Calculated properties

formula & space group & method & result \\
\hline
D022 zirconium trialuminide & No. 139 & r²SCAN & mean imaginary dielectric constant ε₂ due to interband transitions at wavelengths of 800 to 2500 nm 16 \\
Sc3Se2 & Pnma & r²SCAN & incompressibility 89 GPa \\
Ti$_{2}$Ni$_{2}$InBi & No. 122 & r²SCAN & Tr(ε$_{∞}$)/3 23.88 \\
AgZnAl4 & P63/mmc & r²SCAN & mean imaginary relative permittivity ε″ due to interband transitions in the 800–2500 nm range 93.4; mean absorption cross section per unit volume of a small sphere in water at wavelengths from 700 to 1350 nm 1.3 μm² per μm³; mean absorption cross section per unit volume of a small sphere in water at wavelengths from 400 to 700 nm 4.5 μm² per μm³ \\